- tetragonal AuCs2NaO (P4/mmm, #123): r2SCAN ΔHf -0.83 eV per atom
- 2-manganese tetraphosphide (P-1, #2), +1% isotropic strain within the (010) plane: MACE-MPA-0+D3(BJ) (machine-learned potential) strain energy per atom 3.388 meV/atom, average in-plane normal stress (+ tensile, − compressive) 3.876 GPa
- monoclinic As3Ba (010) surface (P2_1/c, #14), film 3.9 angstroms in thickness: rev-vdW-DF2 E_vac − EF 3.91 eV
- Rb4AsH (C2/c): r2SCAN+rVV10 splitting of the top two valence bands 0.00 eV